{"formula": "tetragonal LiMn2PdN", "sg": "P4/mmm", "xc": "r2SCAN meta-GGA", "spin polarisation of a current along its best direction [%]": 0.0, "largest altermagnetic splitting [eV]": 0.00, "mean altermagnetic splitting [eV]": 0.000, "lead of the best altermagnetic order over the best other [meV per magnetic atom]": -78.8}
{"formula": "trigonal SiGe", "sg": "P-3m1", "case": "+1.2% [0001] uniaxial strain", "xc": "r2SCAN meta-GGA", "lattice constant a [Å]": 3.901, "lattice constant c [Å]": 6.537, "density [g/cm³]": 3.883, "mean distance to the nearest neighbour [Å]": 2.403, "shortest distance from Ge to its first shell of neighbours [Å]": 2.424, "longest distance from Ge to its first shell of neighbours [Å]": 2.433}
{"formula": "trigonal Hf2WCN2", "sg": "P3m1", "xc": "r2SCAN meta-GGA", "lowest optical phonon at the zone centre (negative if imaginary) [cm⁻¹]": 82.95}
{"formula": "tI-Na2ZnSn5", "xc": "DFT (PBE)", "formation energy [eV per atom]": -0.1}
{"formula": "rhombohedral perovskite mercury titanate", "sg": "R3c", "xc": "r2SCAN meta-GGA", "static dielectric constant": 72}
{"formula": "tetragonal InGa2AlAs4", "sg": "P-42m", "xc": "PET-OMAD-S (machine-learned potential)", "bulk modulus [GPa]": 61}
{"formula": "orthorhombic LaTiTaO6", "sg": "Pna21", "xc": "r2SCAN meta-GGA", "density [g/cm³]": 6.80, "energy above competing phases [meV/atom]": -20, "cohesive energy [eV/atom]": 7.21}
{"formula": "monoclinic Ca2Pd2Ga", "sg": "C2/c", "xc": "r2SCAN meta-GGA", "share of sunlight that a flat surface absorbs [%]": 37, "plasmonic quality −ε1/ε2 at 633 nm": 0.49, "reflectance at 633 nm [%]": 63, "transmittance of daylight through a film 10 nm thick [%]": 35}